Computed values

Task: estimate the LDA result for BaSrW2O8 [I-4].
Answer: cell volume 356.7 Å³ and number of formula units Z 2

Task: estimate the PBEsol result for GaInN2 [R-3m].
Answer: unit cell volume (hexagonal axes) 131.8 Å³, number of atoms in the cell 12 and volume per atom 10.98 Å³